Cs₂RuCl₄F₂ (I4/mmm); r2SCAN+rVV10; formation energy -1.95 eV per atom
LaMnSn2 (P4/nmm); r2SCAN meta-GGA; formation energy -0.53 eV per atom
FeGaF6 (P21/c); r2SCAN meta-GGA; formation energy -2.76 eV per atom
NbSCl₃ (C2/c); PBE+D3; formation energy -1.24 eV per atom